DFT results

[DFT (r2SCAN)] Ag2SiF8 (C2/m): ΔHf = -2.22 eV atom⁻¹
[RPA@PBEsol] Mn4GaAlN2 (P-6m2) (remark: doubtful: it includes the strain energy of another functional's geometry): ΔHf = -0.25 eV atom⁻¹
[DFT (r2SCAN)] TaPd12Sn3 (P4/mmm): ΔHf = -0.50 eV atom⁻¹
[DFT-LDA] ZrTi3Mo6Cr2 (R3m) (remark: doubtful: it includes the strain energy of another functional's geometry): ΔHf = 0.00 eV atom⁻¹
[r2SCAN+rVV10] full-Heusler Ba2AuSb: ΔHf = -1.10 eV atom⁻¹
[HSE06+D3(BJ)] C18H12Br4 (P-1): ΔHf = 0.01 eV atom⁻¹
[r2SCAN+U] BaSrPbMn2Al9O20 (P1): ΔHf = -3.06 eV atom⁻¹
[DFT (r2SCAN)] Hf12Al3Sn (P4/mmm): ΔHf = -0.25 eV atom⁻¹
[DFT (r2SCAN)] Gd2Ir3Al9 (Cmcm): ΔHf = -0.92 eV atom⁻¹
[DFT (r2SCAN)] NiAs-type NiBi (P63/mmc): ΔHf = 0.03 eV atom⁻¹ [observed: formation enthalpy -1.85 kcal/mol (298 K)]
[HSEsol] Ag2ZnSnTe2S2 (Fmm2): ΔHf = -0.34 eV atom⁻¹
[DFT (PBEsol)] CsHI2 (I4/mcm): ΔHf = -0.98 eV atom⁻¹
[r2SCAN+rVV10] Ti3NbP5 (P21/m): ΔHf = -1.08 eV atom⁻¹
[PET-OMat-S (machine-learned potential)] HfAuIn (I4/mmm): ΔHf = -0.36 eV atom⁻¹
[DFT (r2SCAN)] Sr2MnZnO2S2 (P3m1): ΔHf = -2.12 eV atom⁻¹
[TPSS] CaSnTeO6 (P312): ΔHf = -1.86 eV atom⁻¹